CuSc5Se4 (I4/m) by r²SCAN -> energy above hull 28 meV/atom, cohesive energy 4.91 eV/atom, states at Fermi level 0.30 per eV per atom, unenhanced Sommerfeld coefficient 7.1 mJ/(mol K²), density 4.98 g/cm³
AlBN2 (#31) by PET-OMAD-S (machine-learned potential) -> lowest optical phonon at the zone centre (negative if imaginary) 291.4 cm⁻¹, mean linear thermal expansion coefficient at 300 K 3.215 10⁻⁶/K, mean Grüneisen parameter at 300 K 0.913, heat capacity at constant pressure at 300 K 51.32 J/(mol K), entropy at 298.15 K 30.556 J/(mol K)
ZnNi5Y12 (#71) by r²SCAN -> energy above hull 14 meV/atom, cohesive energy 4.37 eV/atom, states at Fermi level 0.95 per eV per atom, unenhanced Sommerfeld coefficient 40.5 mJ/(mol K²), density 5.40 g/cm³
Ga3Ni4Hf (#123) by PBEsol+DMFT -> electronic heat capacity coefficient γ 10.272 mJ/(mol K²)
TiCo2As2 (P-3m1) by PBEsol+DMFT -> electronic heat capacity coefficient γ 14.325 mJ/(mol K²)
VCu2Rb2Te4 (#21) by r2SCAN+rVV10 -> energy above hull 0.0 meV/atom, cohesive energy 3.43 eV/atom, states at Fermi level 0.28 per eV per atom, unenhanced Sommerfeld coefficient 6.03 mJ/(mol K²), density 5.32 g/cm³, formation energy with spin-orbit coupling -0.655 eV/atom
Sn2AuNi2 (#156), at 12 gigapascals by PBEsol+DMFT -> electronic heat capacity coefficient γ 4.920 mJ/(mol K²)
Cr3NiMg2S8 (#166) by r²SCAN -> energy above hull 51 meV/atom, cohesive energy 4.10 eV/atom, states at Fermi level 0.15 per eV per atom, unenhanced Sommerfeld coefficient 5.0 mJ/(mol K²), density 3.34 g/cm³